Calculated properties

| Compound | Space group | Case | Method | Result |
|---|---|---|---|---|
| FeCeRbS3 | #63 | - | r2SCAN+rVV10 | E above hull 44 meV/atom; cohesive energy of the solid 4.80 eV per atom; density of states at the Fermi level 0.19 per eV per atom; γ_band 2.76 mJ/(mol K²); mass density 3.97 g/cm3 |
| PtAgAu2 | P4/mmm | - | DFT (r2SCAN) | E above hull 25 meV/atom; cohesive energy of the solid 3.88 eV per atom; density of states at the Fermi level 0.36 per eV per atom; γ_band 3.40 mJ/(mol K²); mass density 17.22 g/cm3; ΔHf (incl. SOC) -0.021 eV per atom |
| Fe4LaCa3O12 | #6 | - | r2SCAN+U | E above hull 1 meV/atom; density of states at the Fermi level 0.03 per eV per atom; γ_band 1.4 mJ/(mol K²); mass density 5.04 g/cm3 |
| Mo2V4Ti3 | #12 | - | DFT (r2SCAN) | E above hull 32 meV/atom; cohesive energy of the solid 4.93 eV per atom; density of states at the Fermi level 1.08 per eV per atom; γ_band 22.86 mJ/(mol K²); mass density 6.57 g/cm3 |
| Sn13Ga10Sr4 | #217 | element: Sr | a learned potential, harmonic, on a structure that the potential relaxed and DFT didn't | MLIP ratio of the top to the bottom of the first phonon gap (1 if gapless) 1.05; MLIP zero-point energy E_ZPE 21.5 meV/atom; vibrational entropy at 298 K from a machine-learning potential 1223 J/(mol K); strontium phonon band centre from a machine-learned interatomic potential 45 1/cm; single-axis rms vibrational amplitude of strontium at 298 K with a machine learning interatomic potential 0.259 angstrom |
| RhNiYLa | #38 | - | DFT (r2SCAN) | E above hull 41 meV/atom; cohesive energy of the solid 5.09 eV per atom; density of states at the Fermi level 0.58 per eV per atom; γ_band 5.52 mJ/(mol K²); mass density 7.40 g/cm3 |
| ZrTi2O6 | Cm | - | DFT (r2SCAN) | constant-volume heat capacity (Cv, 50 K) 19.8 J/(mol K); constant-volume heat capacity (Cv, 100 K) 61.2 J/(mol K); constant-volume heat capacity (Cv, 200 K) 128.7 J/(mol K); constant-volume heat capacity (Cv, 298 K) 166.5 J/(mol K); constant-volume heat capacity (Cv, 600 K) 206.1 J/(mol K); constant-volume heat capacity (Cv, 1000 K) 216.9 J/(mol K) |
| Sc2Si | #189 | - | PET-OMat, harmonic, on a structure that the potential relaxed and DFT didn't | MLIP ratio of the top to the bottom of the first phonon gap (1 if gapless) 1.07; MLIP zero-point energy E_ZPE 36.5 meV/atom; vibrational entropy at 298 K from a machine-learning potential 87.3 J/(mol K) |
| AlFe3Ge | #166 | - | PBEsol+DMFT | electronic specific heat coefficient Cel/T 65.50 mJ/(mol K²) |
| Bi2FeZr6 | #189 | - | PBEsol+DMFT | electronic specific heat coefficient Cel/T 24.813 mJ/(mol K²) |
| Pd2Ta3 | #139 | - | DFT (r2SCAN) | E above hull 2 meV/atom; cohesive energy of the solid 6.72 eV per atom; density of states at the Fermi level 0.66 per eV per atom; γ_band 7.80 mJ/(mol K²); mass density 15.03 g/cm3; ΔHf (incl. SOC) -0.309 eV per atom |
| Y3NdS6 | #11 | - | DFT (r2SCAN) | constant-volume heat capacity (Cv, 50 K) 55 J/(mol K); constant-volume heat capacity (Cv, 100 K) 139 J/(mol K); constant-volume heat capacity (Cv, 200 K) 210 J/(mol K); constant-volume heat capacity (Cv, 298 K) 230 J/(mol K); constant-volume heat capacity (Cv, 600 K) 244 J/(mol K); constant-volume heat capacity (Cv, 1000 K) 248 J/(mol K) |
| V3W3Sn2 | R32 | - | DFT (r2SCAN) | E above hull 145 meV/atom; cohesive energy of the solid 5.52 eV per atom; density of states at the Fermi level 0.44 per eV per atom; γ_band 8.32 mJ/(mol K²); mass density 12.4 g/cm3; ΔHf (incl. SOC) 0.047 eV per atom |
| Pd2Ga intermetallic | - | - | DFT (r2SCAN) | volume change vs. the unreacted elements -10.7 %; ΔHf -189.3 kJ/mol; decomposition energy (compound minus competing phases) -10.2 kJ/mol |
| Hf6AgAs2 | P-62m | - | DFT (r2SCAN) | E above hull 134 meV/atom; cohesive energy of the solid 5.71 eV per atom; density of states at the Fermi level 0.63 per eV per atom; γ_band 13.41 mJ/(mol K²); mass density 12.46 g/cm3; ΔHf (incl. SOC) -0.513 eV per atom |
| NbTaSrBaO6 | #216 | - | PBEsol+DMFT | electronic specific heat coefficient Cel/T 8.57 mJ/(mol K²) |